compound	symmetry	system	theory	paramagnetic gap from the DMFT optics calculation [eV]	reflectivity at 5000 nm (DMFT) [%]	DMFT absorption coefficient at 5000 nm [per μm]	DMFT optical spectral weight below 0.5 eV relative to band theory [%]	share of incident solar energy absorbed by a flat surface in DMFT [%]	daylight transmittance of a 10 nm film of the metal from dynamical mean-field theory [%]
LiNi8O9	R-3	double counting: following, bands: r2scan, kelvin: 600, wavelength: 5000	r2SCAN+DMFT at 600 K with no U on the anions	0.0	74	15.0	10	81	85